{"formula": "C4H5F2NO2", "sg": "P21/c, no. 14", "xc": "rVV10", "cell volume (Z = 4) [Å³]": 498.4}
{"formula": "elpasolite Cs2NaLaF6", "xc": "DFT (r2SCAN)", "cell volume (40 atoms) [Å³]": 791.6, "volume per atom [Å³]": 19.79}
{"formula": "WMoSi3C5", "sg": "R3m", "xc": "hybrid DFT (HSE06)", "cell volume (hexagonal axes) [Å³]": 337.8, "number of formula units Z": 3}
{"formula": "AgRuTaO5", "sg": "P21/c", "xc": "DFT (r2SCAN)", "cell volume (Z = 4) [Å³]": 376.6, "volume per atom [Å³]": 11.77}